Computed values

In4AlP2As3 [R3m, no. 160]
functional: PET-OMat-S (machine-learned potential)
cell volume (hexagonal axes, 30 atoms): 812.4 Å³

LuZn2 [P6/mmm, no. 191]
functional: PET-MAD-S 1.6 (machine-learned potential)
cell volume (Z = 1): 55.71 Å³